DFT results

monoclinic CsFO7P2Si (P21, No. 4) | r2SCAN shifted to the HSE06 gap | long-wavelength index of refraction: 1.55 | high-frequency relative permittivity: 2.39 | 589 nm refractive index: 1.55 | long-wavelength Δn: 0.008 | birefringence at a wavelength of 589 nm: 0.008 | Abbe number (ν_d): 89
tetragonal AgIn3Pt4Sr2 (P-4m2, No. 115) | r2SCAN meta-GGA | Pt–In nearest-neighbor distance: 2.66 angstrom | Pt–Ag nearest-neighbor distance: 2.78 angstrom | Sr–Pt nearest-neighbor distance: 3.26 angstrom